First-principles data

r2SCAN with spin–orbit coupling run on CrNb2Se4 (C2/m) finished: orbital moments (spins along [0.36 0 1], Nb) = -0.003 μB, orbital moments (spins along b, Nb) = -0.003 μB
DFT (r2SCAN) run on ZrPdAgZn (F-43m) finished: wavelength (dip in reflectance) = 430 nm, reflectance (dip in reflectance) = 37 %
DFT (r2SCAN) run on Cu3RhO6 (R3) finished: mean Bader basin volume (Cu) = 7.9 Å³, mean Bader basin volume (Rh) = 10.9 Å³, mean Bader basin volume (O) = 10.5 Å³
DFT (r2SCAN) run on Zr2Au4Al3 (Cmce) finished: magnetisation = 0.055 T, spin polarisation at Fermi level = 2 %
DFT (r2SCAN) run on MnInCr4S8 (F-43m) finished: unscreened plasma energy of free electrons = 2.02 eV, lowest plasmon = 19.94 eV, sunlight absorbed by an opaque piece = 74 %, daylight through a 10 nm film = 62 %, mean interband ε2 from 800 to 2500 nm = 2.2
hybrid DFT (HSE06) run on CeCu3Mn4O12 (Im-3) finished: theoretical gap of one spin = 2.40 eV
r2SCAN+D3(BJ) run on AlGaS2Se (Cmc21), (010) plane strained biaxially by +1.6%, remaining dimensions unchanged finished: electron effective mass = 0.43 m_e
r2SCAN+U run on PbNi3(P2O7)2 (P21/c) finished: elastic constant (C44) = 59.3 GPa, elastic constant (C55) = 60.5 GPa, elastic constant (C66) = 59.0 GPa, elastic constant (C15) = -4.9 GPa, elastic constant (C25) = 7.0 GPa, elastic constant (C35) = 7.3 GPa
DFT (r2SCAN) run on C14 TiCr2 finished: shear modulus = 74.0 GPa, Young's modulus = 199 GPa, Poisson ratio = 0.34, density = 6.35 g/cm³, hydrostatic bulk modulus = 212 GPa, universal anisotropy index = 0.22 [expt.: bulk modulus = 159 GPa (C14)]
DFT (r2SCAN) run on Cu2AlBS4 (I-4) finished: electrons per atom (filled shells, Cu 3d) = 9.8, band centre from the valence band top (filled shells, Cu 3d) = -1.81 eV, electrons per atom (filled shells, Al 3p) = 1.7, electrons per atom (filled shells, B 2p) = 2.3, electrons per atom (filled shells, S 3p) = 4.7, band centre from the valence band top (filled shells, S 3p) = -4.45 eV
DFT (r2SCAN) run on Dy2MgGe2 (P4/mbm) finished: mean Bader basin volume (Dy) = 18.8 Å³, mean Bader basin volume (Mg) = 12.2 Å³, mean Bader basin volume (Ge) = 30.4 Å³
DFT (LDA) run on FeSn (iron monostannide) (P6/mmm) finished: density of states within about 0.2 eV of the Fermi level = 1.024 states/eV per atom, spin polarisation near the Fermi level = -46.30 %, largest spin moment on one atom = 1.473 μB [expt.: ordered moment = 1.55 μB (for Fe, 4.2 K)]